DFT results

Compound & Symmetry & Case & Theory & Result \\
\hline
Rb$_{2}$AuAs & Cmcm & - & r2SCAN with spin–orbit coupling & band gap E$_{g}$ including spin-orbit coupling (r2SCAN) 1.14 eV \\
Bi2Cu2ZrO4Se2 & I4/mmm & - & r²SCAN & first-order pressure coefficient of the electronic gap 22.9 meV/GPa; calculated dE_g/d ln V -2.56 eV; calculated rate of change of the minimum vertical gap with the natural logarithm of volume -5.90 eV; bulk modulus (K) 112 GPa \\
MnIrGe$_{2}$ & P2$_{1}$ & - & r²SCAN & calculated VBM–CBM gap 0.00 eV \\
Pd3Se2 & R32 & (0001) surface, 5.2 Å film & r²SCAN & calculated VBM–CBM gap 0.00 eV \\
CaAgZnSi$_{2}$ & I$\bar{4}$m2 & (001) in-plane biaxial strain of +1.5% & HSEsol & lowest q = 0 optical phonon frequency ν$_{opt}$ (minus sign if imaginary) 86.44 1/cm \\
YHf2Ni9 & R-3m & - & r²SCAN & magnetic moment on the hafnium atom -0.03 Bohr magnetons \\
ScMg$_{3}$Au$_{2}$ & Pmc2$_{1}$ & - & r²SCAN & bulk elastic modulus 72 GPa \\
Fr$_{2}$CuMnS$_{4}$ & Fddd & - & r2SCAN+rVV10 shifted to the HSE06 gap & zero-frequency electronic refractive index 2.70; electronic contribution to the dielectric constant 7.30; optical constant n at 589 nm 2.20; static electronic birefringence 0.883; double refraction for 589 nm light 0.362; direct optical absorption onset E$_{onset}$ at 1 μm⁻¹ 1.00 eV \\
SnO$_{2}$ & Pbcn & conduction-band electrons & r2SCAN with spin–orbit coupling & S at carrier concentration 1e+18 cm⁻³ and T = 300 K -299 μV/K; S at carrier concentration 1e+19 cm⁻³ and T = 300 K -125 μV/K; S at carrier concentration 1e+20 cm⁻³ and T = 300 K -34 μV/K \\
TlCr$_{2}$V$_{3}$S$_{8}$ & Cm & - & r²SCAN & zz component of the Tl electric-field-gradient tensor in its principal axis system -4.56 ×10²¹ V/m²; EFG asymmetry parameter η at the Tl site 0.13 \\
Ba$_{2}$AgAu$_{3}$Sb$_{4}$ & P$\bar{4}$m2 & - & r2SCAN+rVV10 & calculated VBM–CBM gap 0.00 eV \\
Tm2S3 & R-3c & holes & HSE & S at carrier concentration 1e+18 cm⁻³ and T = 600 K 690 μV/K; S at carrier concentration 1e+19 cm⁻³ and T = 600 K 493 μV/K; S at carrier concentration 1e+20 cm⁻³ and T = 600 K 302 μV/K; S at carrier concentration 1e+21 cm⁻³ and T = 600 K 141 μV/K \\
HfZrAs2Se2 & Imm2 & - & HSE & calculated band gap in the presence of spin-orbit coupling 0.00 eV \\
NiRh$_{4}$ZnAl$_{2}$ & P4/mmm & - & r²SCAN & magnetic moment on the nickel atom 1.18 Bohr magnetons; magnetic moment on the rhodium atom 0.32 Bohr magnetons \\
Ba$_{4}$TiN$_{4}$ & P$\bar{1}$ & Vac$_\text{Ba}$, chemical potentials from equilibrium with the compound's decomposition products, position 2i, (x, y, z) = (0.25, 0.73, 0.46) & r2SCAN with HSE06 band edges & formation energy with the Fermi level at midgap 1.17 eV \\
Po$_{2}$Bi$_{2}$S & - & 2D sheet, bilayer, 0° twist, Po atop S & rev-vdW-DF2 & interlayer binding energy of the bilayer 0.336 J/m2 \\